DFT results

According to DFT (r2SCAN), La2RhGa8 (P4/mmm) has an energy above hull of 125 meV/atom, a cohesive energy of 3.82 eV/atom, a states at Fermi level of 0.35 per eV per atom, an unenhanced Sommerfeld coefficient of 9.0 mJ/(mol K²) and a density of 6.95 g/cm³.

At the PBEsol+DMFT level, HfMgSb₂Ti₂ (I4mm, No. 107) shows an electronic heat capacity coefficient γ of 12.666 mJ/(mol K²).

According to DFT (r2SCAN), BFeNO (P4/nmm, No. 129) has an energy above hull of 812 meV/atom, a cohesive energy of 5.22 eV/atom, a states at Fermi level of 0.09 per eV per atom, an unenhanced Sommerfeld coefficient of 0.88 mJ/(mol K²) and a density of 4.83 g/cm³.

According to DFT (r2SCAN), B₂₄Gd₃Pu (P4/mmm, No. 123) has an energy above hull of 1 meV/atom, a cohesive energy of 6.35 eV/atom, a states at Fermi level of 0.17 per eV per atom, an unenhanced Sommerfeld coefficient of 11.5 mJ/(mol K²), a density of 5.86 g/cm³ and a formation energy with spin-orbit coupling of -0.489 eV/atom.

According to DFT (r2SCAN), Ca₂InMg (Cmcm, No. 63) has an energy above hull of 1 meV/atom, a cohesive energy of 2.45 eV/atom, a states at Fermi level of 0.55 per eV per atom, an unenhanced Sommerfeld coefficient of 5.16 mJ/(mol K²) and a density of 3.03 g/cm³.

At the PBEsol+DMFT level, 2H-NbS₂ shows an electronic heat capacity coefficient γ of 7.701 mJ/(mol K²). As measured, NbS2 (P63/mmc) has a Sommerfeld coefficient of 18 mJ/(mol K²) (2H, approximate value).

According to PBEsol+DMFT, A15 AuNb₃ has an electronic heat capacity coefficient γ of 20.592 mJ/(mol K²). Experiment gives it a Sommerfeld coefficient of 22.84 mJ/(mol K²) (A15).

At the DFT (r2SCAN) level, MgPd6Cu2 (P-3m1) shows an energy above hull of 58 meV/atom, a cohesive energy of 4.01 eV/atom, a states at Fermi level of 0.79 per eV per atom, an unenhanced Sommerfeld coefficient of 16.83 mJ/(mol K²) and a density of 10.17 g/cm³.

According to r2SCAN+U, FeMgO₄Rh (P4₁22, No. 91) has a vibrational entropy (50 K) of 3.5 J/(mol K), a vibrational entropy (100 K) of 18.2 J/(mol K), a vibrational entropy (200 K) of 64.4 J/(mol K), a vibrational entropy (298 K) of 109.2 J/(mol K), a vibrational entropy (600 K) of 212.1 J/(mol K) and a vibrational entropy (1000 K) of 296.8 J/(mol K).

At the DFT (r2SCAN) level, orthorhombic Co₂Si shows a vibrational entropy (50 K) of 2.4 J/(mol K), a vibrational entropy (100 K) of 14.4 J/(mol K), a vibrational entropy (200 K) of 44.7 J/(mol K), a vibrational entropy (298 K) of 69.0 J/(mol K), a vibrational entropy (600 K) of 117.6 J/(mol K) and a vibrational entropy (1000 K) of 154.8 J/(mol K).

According to DFT (r2SCAN), ScCu2Ge2 (I4/mmm) has an energy above hull of 43 meV/atom, a cohesive energy of 4.32 eV/atom, a states at Fermi level of 0.21 per eV per atom, an unenhanced Sommerfeld coefficient of 2.45 mJ/(mol K²) and a density of 6.74 g/cm³.

According to r2SCAN, harmonic, at constant volume, δ-Al₃Pd₂ (P3̄m1, No. 164) has a harmonic heat capacity at 298 K by r2SCAN of 113.0 J/(mol K).

At the DFT (r2SCAN) level, GaS₅Sr₂Y (Cmc2₁, No. 36) shows a vibrational entropy (50 K) of 28.8 J/(mol K), a vibrational entropy (100 K) of 93.6 J/(mol K), a vibrational entropy (200 K) of 207.0 J/(mol K), a vibrational entropy (298 K) of 286.2 J/(mol K), a vibrational entropy (600 K) of 436.5 J/(mol K) and a vibrational entropy (1000 K) of 549.9 J/(mol K).

At the PBEsol+DMFT level, Ca2MgNi2 (Immm) shows an electronic heat capacity coefficient γ of 6.830 mJ/(mol K²).

According to r2SCAN+rVV10, C₈H₁₈BrLiN₂O₄ (Fdd2, No. 43) has a vibrational entropy (50 K) of 51 J/(mol K), a vibrational entropy (100 K) of 133 J/(mol K), a vibrational entropy (200 K) of 269 J/(mol K), a vibrational entropy (298 K) of 377 J/(mol K), a vibrational entropy (600 K) of 656 J/(mol K) and a vibrational entropy (1000 K) of 949 J/(mol K).

According to PBEsol+DMFT, IrRh (R-3m) has an electronic heat capacity coefficient γ of 6.168 mJ/(mol K²).

According to DFT (r2SCAN), FePd9Sn2 (P4/mmm) has an energy above hull of 17 meV/atom, a cohesive energy of 4.38 eV/atom, a states at Fermi level of 0.46 per eV per atom, an unenhanced Sommerfeld coefficient of 13.1 mJ/(mol K²), a density of 11.18 g/cm³ and a formation energy with spin-orbit coupling of -0.365 eV/atom.

At the DFT (r2SCAN) level, CrMgS₄Ti (Imma, No. 74) shows an energy above hull of 48 meV/atom, a cohesive energy of 4.50 eV/atom, a states at Fermi level of 0.18 per eV per atom, an unenhanced Sommerfeld coefficient of 3.01 mJ/(mol K²) and a density of 3.08 g/cm³.

According to DFT (r2SCAN), Si₂Th₃ (P4/mbm, No. 127) has an energy above hull of 0.0 meV/atom, a cohesive energy of 6.11 eV/atom, a states at Fermi level of 0.81 per eV per atom, an unenhanced Sommerfeld coefficient of 9.60 mJ/(mol K²), a density of 9.71 g/cm³ and a formation energy with spin-orbit coupling of -0.694 eV/atom. In the lab, it shows a density of 9.79 g/cm³ (X-ray) and a formation enthalpy of -279.6 kJ/mol (298 K).

At the DFT (r2SCAN) level, AlCo₂Fe₂GaZr₂ (P4̄m2, No. 115) shows an energy above hull of 157 meV/atom, a cohesive energy of 4.87 eV/atom, a states at Fermi level of 0.41 per eV per atom, an unenhanced Sommerfeld coefficient of 7.68 mJ/(mol K²) and a density of 7.40 g/cm³.

At the DFT (r2SCAN) level, NPSr₂Zn (P2₁/m, No. 11) shows a vibrational entropy (50 K) of 14.5 J/(mol K), a vibrational entropy (100 K) of 50.0 J/(mol K), a vibrational entropy (200 K) of 111.0 J/(mol K), a vibrational entropy (298 K) of 154.0 J/(mol K), a vibrational entropy (600 K) of 236.0 J/(mol K) and a vibrational entropy (1000 K) of 299.0 J/(mol K).

According to PBEsol+DMFT, Cu₄NiS₇Si₂ (C2, No. 5) (under an applied pressure of 6 GPa) has an electronic heat capacity coefficient γ of 34.52 mJ/(mol K²).

At the DFT-PBEsol level, SrPt3O6 (Cmmm) shows a lowest optical phonon at the zone centre (negative if imaginary) of 102.2 cm⁻¹, a mean linear thermal expansion coefficient at 300 K of 5.372 10⁻⁶/K, a mean Grüneisen parameter at 300 K of 1.210, a heat capacity at constant pressure at 300 K of 191.1 J/(mol K) and an entropy at 298.15 K of 198.6 J/(mol K).

At the PBEsol+DMFT level, ZrHfNbN3 (P3m1) (-1.5% biaxial strain in the (0001) plane) shows an electronic heat capacity coefficient γ of 5.130 mJ/(mol K²).